formula  space group  method  result
triclinic C26H28N4O10  P-1, triclinic  r²SCAN+rVV10  nitrogen 2p occupation number per atom 3.1; occupied N 2p band centre relative to the VBM -4.62 eV
Cs3Ca2HgF9  P-3m1  DFT-r2SCAN  cesium 5p occupation number per atom 5.9; occupied Cs 5p band centre relative to the VBM -5.18 eV; mercury 5d occupation number per atom 9.9; occupied Hg 5d band centre relative to the VBM -3.37 eV; fluorine 2p occupation number per atom 5.8; occupied F 2p band centre relative to the VBM -1.49 eV
triclinic C18H26F12HgN2P2S2  P-1, triclinic  r²SCAN+rVV10  nitrogen 2p occupation number per atom 2.5; occupied N 2p band centre relative to the VBM -6.69 eV; hydrogen 1s occupation number per atom 0.7; occupied H 1s band centre relative to the VBM -5.75 eV; mercury 5d occupation number per atom 9.9; occupied Hg 5d band centre relative to the VBM -6.28 eV
LiNbTe3O12  P2  DFT-r2SCAN  oxygen 2p occupation number per atom 4.9; occupied O 2p band centre relative to the VBM -2.32 eV
orthorhombic IPaS2  Pmmn, orthorhombic  r²SCAN+rVV10  protactinium 6d occupation number per atom 2.7; protactinium 5f occupation number per atom 1.7; occupied Pa 5f band centre relative to the VBM -1.77 eV; sulfur 3p occupation number per atom 4.3; occupied S 3p band centre relative to the VBM -2.81 eV; iodine 5p occupation number per atom 5.0
tetragonal CuHfRuSc  P4mm, tetragonal  DFT-r2SCAN  scandium 3d occupation number per atom 1.8; DOS-weighted average of E − EF over occupied Sc 3d states -2.08 eV; hafnium 5d occupation number per atom 3.0; DOS-weighted average of E − EF over occupied Hf 5d states -2.74 eV; ruthenium 4d occupation number per atom 7.4; DOS-weighted average of E − EF over occupied Ru 4d states -2.55 eV
tetragonal CuLa2Pt3Si4  P-4m2, tetragonal  DFT-r2SCAN  copper 3d occupation number per atom 9.7; DOS-weighted average of E − EF over occupied Cu 3d states -3.29 eV; silicon 3p occupation number per atom 2.9; DOS-weighted average of E − EF over occupied Si 3p states -3.68 eV
trigonal EuMg2Sb2  P-3m1, trigonal  r²SCAN+rVV10  europium 5d occupation number per atom 1.5; europium 4f occupation number per atom 7.0; occupied Eu 4f band centre relative to the VBM -0.22 eV; antimony 5s occupation number per atom 1.6; occupied Sb 5s band centre relative to the VBM -9.78 eV; antimony 5p occupation number per atom 4.5